Simulation summary

Task: estimate the r2SCAN result for MnCr2Se4 [No. 12] (remark: without LO-TO splitting).
Answer: highest optical phonon frequency at Γ 279 cm⁻¹